Simulation summary

Y3FeGa3Sn2 in P-62m, hexagonal by DFT-r2SCAN => largest sphere-integrated spin magnetic moment 2.18 μB
Zr4FeCoP2 in Pm, monoclinic by DFT-r2SCAN => largest sphere-integrated spin magnetic moment 2.10 μB